Computed values

According to rev-vdW-DF2, Hf2TeI2 (R3m) has a magnetic moment per formula unit of 0.00 μB.

At the r2SCAN level, Al8Mn4Lu (I4/mmm) shows a magnetic moment per formula unit of 0.00 μB.